First-principles data

Calculations on PbCl2-type BaBrCl with r2SCAN+rVV10 yield a unit cell volume of 387.7 Å³ and a number of atoms in the cell of 12.

Calculations on AgCu6O8 (space group Pmn21) with r2SCAN yield a unit cell volume of 334.5 Å³ and a number of atoms in the cell of 30.

With r2SCAN+rVV10, we obtain for Cs5S2Cl (space group Pna2_1, orthorhombic) a unit cell volume (Z = 4) of 1268 Å³.

Calculations on Ni2HfAl (space group P6_3/mmc, hexagonal) with r2SCAN yield a unit cell volume of 113.6 Å³ and a number of atoms in the cell of 8.

Calculations on PdO2 (space group P-3m1, trigonal) with rev-vdW-DF2 yield a unit cell volume of 34.59 Å³ and a number of formula units Z of 1.

With r2SCAN, we obtain for Rb3Sc7Zr3S15 (space group Cm, monoclinic) a unit cell volume of 1314 Å³ and a number of atoms in the cell of 56.

Calculations on Mg3Ru (space group I4/mmm, tetragonal) with r2SCAN yield a unit cell volume (16 atoms) of 275.1 Å³ and a volume per atom of 17.20 Å³.

With PBE, we obtain for TiGeSi (space group Fdd2, orthorhombic) a unit cell volume (24 atoms) of 364.0 Å³.